Simulation summary

crystal; space group; system; functional; remark; result
c-BN; -; C at the B position complexed with Si at the B position (C_B–Si_B); HSE06; -; "metastable E(+2/+1) - E_VBM 4.10 eV; metastable E_CBM - E(+2/+1) 1.69 eV; metastable E(+1/0) - E_VBM 3.43 eV; metastable E_CBM - E(+1/0) 2.37 eV"
monoclinic ZrO2; P21/c; Ta on Zr's site next to a vacancy of Zr; r2SCAN; the host may rearrange around Ta_Zr–v_Zr(0); metastable E(0/-1) - E_VBM 1.07 eV
α-GaN; -; C at the N position complexed with Cd at the Ga position (C_N–Cd_Ga); HSE06; -; "metastable E(+3/+2) - E_VBM 0.29 eV; metastable E_CBM - E(+3/+2) 2.91 eV; metastable E(+2/+1) - E_VBM 1.85 eV; metastable E_CBM - E(+2/+1) 1.35 eV; metastable E(+1/0) - E_VBM 0.50 eV; metastable E_CBM - E(+1/0) 2.70 eV"
zircon-type HfSiO₄; -; Ti at the Hf position complexed with a Hf monovacancy (Ti_Hf–V_Hf); HSE06; Ti_Hf–v_Hf(-4) may not be converged; "metastable E(-3/-4) - E_VBM 1.84 eV; metastable E_CBM - E(-3/-4) 5.40 eV"
monoclinic HfO2; P21/c; Sc on Hf's site next to interstitial H; r2SCAN; -; metastable E(-1/-2) - E_VBM 2.31 eV
diamond cubic Si; Fd3̄m, no. 227; N at an interstitial site complexed with O at an interstitial site (Nᵢ–Oᵢ); r2SCAN; -; "metastable E(+1/0) - E_VBM 0.76 eV; metastable E(0/-1) - E_VBM 0.76 eV"
monoclinic Ga₂O₃; -; C at the O position complexed with Hf at the Ga position (C_O–Hf_Ga); PBE0; "C_O–Hf_Ga(+5) may not be converged; the host may rearrange around C_O–Hf_Ga(+5)"; metastable E(+5/+4) - E_VBM 2.26 eV
α-Al2O3; R-3c; C on Al's site next to C on Al's site; HSE06; -; "metastable E(+2/+1) - E_VBM 4.55 eV; metastable E_CBM - E(+2/+1) 3.56 eV; metastable E(-1/-2) - E_VBM 5.03 eV; metastable E_CBM - E(-1/-2) 3.08 eV; metastable E(-2/-3) - E_VBM 6.17 eV; metastable E_CBM - E(-2/-3) 1.94 eV"
beta-Si₃N₄; P6₃/m, no. 176; Mg at the Si position complexed with O at the N position (Mg_Si–O_N); r2SCAN; the host may rearrange around Mg_Si–O_N(-3); metastable E(-2/-3) - E_VBM 4.36 eV
ordered Hf₀.₅Zr₀.₅O₂; Pc, no. 7; Ta at the Hf position complexed with Y at the Zr position (Ta_Hf–Y_Zr), ordered alloy; r2SCAN; some electrons of Ta_Hf–Y_Zr(-3) may be the host's own; metastable E(-2/-3) - E_VBM 4.36 eV
cubic Y₂O₃; Ia3̄, no. 206; Ca at the Y position complexed with N at the O position (Ca_Y–N_O); HSE06; "the host may rearrange around Ca_Y–N_O(+5); Ca_Y–N_O(+5) may not be converged"; "metastable E(+5/+4) - E_VBM 0.33 eV; metastable E_CBM - E(+5/+4) 5.33 eV"
rutile SnO2; P42/mnm; Sn vacancy; PBE0; v_Sn can rearrange into a lower defect; metastable E(-2/-3) - E_VBM 2.60 eV
anatase TiO₂; I4₁/amd, no. 141; oxygen–titanium divacancy (V_O–V_Ti); HSE06; -; "metastable E(-1/-2) - E_VBM 1.04 eV; metastable E_CBM - E(-1/-2) 2.61 eV"
sphalerite-type CdTe; -; Cl at the Te position complexed with Cl at the Te position (Cl_Te–Cl_Te); r2SCAN; the host may rearrange around Cl_Te–Cl_Te(0); metastable E(+1/0) - E_VBM 0.75 eV
zinc-blende GaAs; F-43m; Si on As's site next to a vacancy of Ga; HSE06; Si_As–v_Ga can rearrange into a lower defect; "metastable E(-1/-2) - E_VBM 0.45 eV; metastable E_CBM - E(-1/-2) 0.90 eV"
wurtzite AlN; -; C at the N position complexed with C at the N position (C_N–C_N); HSE06; -; "metastable E(+2/+1) - E_VBM 1.52 eV; metastable E_CBM - E(+2/+1) 4.08 eV; metastable E(+1/0) - E_VBM 1.39 eV; metastable E_CBM - E(+1/0) 4.21 eV"
zinc-blende GaP; -; Si at the Ga position complexed with H at an interstitial site (Si_Ga–Hᵢ); r2SCAN; -; "metastable E(+2/+1) - E_VBM 0.78 eV; metastable E(+1/0) - E_VBM -0.16 eV"
4H-SiC; P63mc; N on C's site next to Si on C's site; r2SCAN; -; "metastable E(+1/0) - E_VBM 2.64 eV; metastable E(0/-1) - E_VBM 2.69 eV"
ZnTe; F4̄3m, no. 216; Te monovacancy complexed with H at an interstitial site (V_Te–Hᵢ); r2SCAN; v_Te–H_i can rearrange into a lower defect; metastable E(+1/0) - E_VBM 1.61 eV
hexagonal La₂O₃; P3̄m1, no. 164; Al at the La position complexed with N at the O position (Al_La–N_O); r2SCAN; -; "metastable E(+4/+3) - E_VBM 1.53 eV; metastable E(+3/+2) - E_VBM 0.63 eV; metastable E(+2/+1) - E_VBM 1.53 eV; metastable E(+1/0) - E_VBM 1.57 eV; metastable E(0/-1) - E_VBM 1.48 eV"
cubic Sc₂O₃; Ia3̄, no. 206; Mg at the Sc position complexed with Zr at the Sc position (Mg_Sc–Zr_Sc); HSE06; -; "metastable E(0/-1) - E_VBM 5.45 eV; metastable E_CBM - E(0/-1) 0.25 eV; metastable E(-1/-2) - E_VBM 5.39 eV; metastable E_CBM - E(-1/-2) 0.30 eV"
InGaZnO₄; P2/m, no. 10; In monovacancy (V_In), ordered alloy; PBE0; the host may rearrange around v_In(0); metastable E(0/-1) - E_VBM 1.86 eV
rock-salt MgO; -; Ga at the Mg position complexed with Ti at the Mg position (Ga_Mg–Ti_Mg); HSE06; -; "metastable E(+1/0) - E_VBM 5.58 eV; metastable E_CBM - E(+1/0) 0.96 eV; metastable E(0/-1) - E_VBM 5.55 eV; metastable E_CBM - E(0/-1) 0.99 eV"